Sc4Ru2PtSn (R-3m) was studied in r²SCAN, where its interband ε2 (0.5 eV) equals 76, its interband ε2 (0.75 eV) equals 93, its interband ε2 (1 eV) equals 49, its interband ε2 (1.25 eV) equals 26, its interband ε2 (1.5 eV) equals 16 and its interband ε2 (2 eV) equals 9.8.

Within r²SCAN, PdGaO2 (R-3m) is found to have an interband ε2 (3 eV) of 2.3 and an interband ε2 (5 eV) of 2.6.

Within r²SCAN, CoPtP (F-43m) is found to have an interband ε2 (0.5 eV) of 31, an interband ε2 (0.75 eV) of 19, an interband ε2 (1 eV) of 20, an interband ε2 (1.25 eV) of 21, an interband ε2 (1.5 eV) of 26 and an interband ε2 (2 eV) of 22.

Ca6Bi2NS (Fm-3m, no. 225) was studied in r2SCAN+rVV10, where its interband ε2 (0.5 eV) equals 9.3, its interband ε2 (0.75 eV) equals 6.1, its interband ε2 (1 eV) equals 5.7, its interband ε2 (1.25 eV) equals 3.4, its interband ε2 (1.5 eV) equals 1.4 and its interband ε2 (2 eV) equals 0.69.

La2Zn7In (P-4m2, no. 115) was studied in r²SCAN, where its interband ε2 (0.5 eV) equals 58, its interband ε2 (0.75 eV) equals 43, its interband ε2 (1 eV) equals 28, its interband ε2 (1.25 eV) equals 23, its interband ε2 (1.5 eV) equals 16 and its interband ε2 (2 eV) equals 19.

PdPtCu2 (Cmmm, no. 65) was studied in r²SCAN, where its interband ε2 (3 eV) equals 12 and its interband ε2 (5 eV) equals 5.3.

La8ZnAl2 (Immm, no. 71) was studied in r²SCAN, where its interband ε2 (0.5 eV) equals 96, its interband ε2 (0.75 eV) equals 65, its interband ε2 (1 eV) equals 52, its interband ε2 (1.25 eV) equals 44, its interband ε2 (1.5 eV) equals 40 and its interband ε2 (2 eV) equals 23.

Within r²SCAN, LaIr2Zn2 (P4/mmm) is found to have an interband ε2 (3 eV) of 13 and an interband ε2 (5 eV) of 6.9.